Calculated properties

r²SCAN+rVV10 and r²SCAN predicts that W3Se2S4 (P-6m2) has an effective LO phonon energy ħω_LO of 33 meV. r2SCAN gives monoclinic Ba1 O8 P2 Th1 (#15) an effective LO phonon energy ħω_LO of 45 meV. r²SCAN+rVV10 and r²SCAN gives trigonal Mo2 Se3 Te1 (#156) an effective LO phonon energy ħω_LO of 30 meV. r2SCAN gives anti-K2NiF4-type Ca$_{4}$As$_{2}$O an effective LO phonon energy ħω_LO of 32 meV. r²SCAN+rVV10 and r²SCAN predicts that monoclinic Ag1 Bi2 F1 O3 (#11) has an effective LO phonon energy ħω_LO of 40 meV.